Calculated properties

Formula  Symmetry  Functional  Remark  Result
GaAlMn2LaB  P4mm  MS-PBEl  doubtful  unit cell volume (Z = 1) 95.40 Å³
Ti7Ba31KPN32  P1  r²SCANh  -  unit cell volume 1509 Å³; number of atoms in the cell 72
AlGaNAs  P3m1  PET-OMat-S (machine-learned potential)  -  unit-cell volume (Z = 1) 66.16 Å³; volume per atom 16.54 Å³
TiHfS4  P2/m  rev-vdW-DF2  -  unit cell volume 120.4 Å³; number of formula units Z 1
Tl3Pd2Y  P6/mmm  PBEsol  -  unit-cell volume 133.0 Å³; number of formula units Z 1
Y2SnGe  Pm  PBEsol  -  cell volume 97.33 Å³; number of formula units Z 1
MnGdB4  Pbam  r²SCAN  -  unit cell volume (24 atoms) 236.4 Å³
ZnNiHfMg  F-43m  LDA  -  unit-cell volume (16 atoms) 239.2 Å³
TaTiSi2  Pmm2  PBE  -  volume of the conventional unit cell (4 atoms) 62.11 Å³
ZrAl2BaSe6  I-42m  PBE  -  cell volume (Z = 2) 477.9 Å³
CuNi  Cmmm  MACE-MPA-0 (machine-learned potential)  -  unit cell volume 45.86 Å³; number of atoms in the cell 4
Be2SrN2  I4/mcm  PBEsol  -  conventional cell volume 232.7 Å³; number of atoms in the cell 20
Nb5N6  P6_3/mcm  PBEsol  -  conventional cell volume (Z = 2) 239.5 Å³
In3AlP3As  Amm2  r²SCAN  -  unit cell volume 399.1 Å³; number of formula units Z 2
zincblende CuCl  -  PET-OMat-S (machine-learned potential)  -  cell volume V (Z = 4) 157.8 Å³
GaInPSb  Pmm2  PBE+D3+SOC  -  volume of the conventional unit cell 111.5 Å³; number of atoms in the cell 4
BaAgBiSe3  P21/m  SevenNet-l3i5 (machine-learned potential)  -  volume of the conventional unit cell (12 atoms) 359.7 Å³
γ′-Co3Ta  -  EAM (force field)  -  unit cell volume 49.33 Å³; number of formula units Z 1
Ni2FeMn3  P4/mmm  SevenNet-l3i5 (machine-learned potential)  doubtful: it relaxed to a cell whose proportions differ from the given one's by over 8%  cell volume V 69.10 Å³; number of atoms in the cell 6
BaP3  C2/m  HSE06  -  cell volume V 394.9 Å³; number of atoms in the cell 16
Mn3FeSn2(PO4)6  P1  r²SCAN+U  -  cell volume (36 atoms) 446.0 Å³
rock-salt PbSe  Fm-3m  LDA  -  unit cell volume (Z = 4) 221.6 Å³
BiCoTi3  P2_1/m  PBEsol  -  unit cell volume 174.0 Å³; number of atoms in the cell 10
IrMn3  Pm-3n  HSE06  not the ground state  unit cell volume 130.8 Å³; number of atoms in the cell 8
Cs3K3H4F2  C2  PET-MAD-S 1.6 (machine-learned potential)  -  unit cell volume 617.6 Å³; number of atoms in the cell 24
Hf2N2Te  Immm  r²SCAN  -  unit cell volume 191.3 Å³; number of formula units Z 2; volume per atom 19.13 Å³
Ga2AlP3  Imm2  PBE  -  cell volume 250.6 Å³; number of atoms in the cell 12
ZrHf3CP3  Amm2  PBE  -  cell volume V (Z = 2) 268.8 Å³
HfZrPtN  P-6m2  LAK  -  unit cell volume 128.4 Å³; number of formula units Z 2; volume per atom 16.05 Å³
YBa2S3  P-3m1  PET-OMat-S (machine-learned potential)  -  unit cell volume 170.2 Å³; number of formula units Z 1
ZnCdBe2TeSe3  Cm  PBEsol  -  unit cell volume 351.7 Å³; number of formula units Z 2; volume per atom 21.98 Å³
Al6CuLa  P4/mmm  PET-MAD-S 1.6 (machine-learned potential)  -  volume of the unit cell (8 atoms) 152.5 Å³; volume per atom 19.07 Å³